Simulation summary

| Compound | Space group | Functional | Remark | Result |
|---|---|---|---|---|
| Y$_3$AgCuAuTe$_6$ | #8 | HSE06 | - | theoretical E$_g$^dir 1.01 eV; volumetric mass density 6.35 g cm⁻³; energy above the lowest-energy combination of other phases 43 meV per atom |
| NdRuO$_3$ | #62 | r2SCAN | 4f levels left out | theoretical E$_g$^dir 0.30 eV |
| Tl$_3$BiF$_6$ | #12 | HSE06 | - | theoretical E$_g$^dir 4.50 eV; theoretical band gap with SOC 3.58 eV; theoretical smallest direct gap including spin–orbit coupling (SOC) 4.05 eV |
| double perovskite Ba$_2$ScNbO$_6$ | - | GW (G0W0@r2SCAN) | - | theoretical E$_g$^dir 4.64 eV; QP renormalization factor Z$_{VBM}$ 0.75; QP weight at the CBM 0.80; theoretical band gap with SOC 4.61 eV; theoretical smallest direct gap including spin–orbit coupling (SOC) 4.61 eV |